LiNbO3-type MgSiO3 by PBEsol -> volume of the conventional unit cell (hexagonal axes) 252.6 Å³, number of atoms in the cell 30
AuRb2F (Cmcm, No. 63) by PBEsol -> unit cell volume 469.0 Å³, number of formula units Z 4